DFT results

With r²SCAN+rVV10, we obtain for FeSiO₃ in Pmma, #51 a conventional cell volume (Z = 2) of 121.4 Å³.
Calculations on Ni₂ScSi₃ in I4/mmm, #139 with PBEsol yield a conventional cell volume of 333.3 Å³ and a number of atoms in the cell of 24.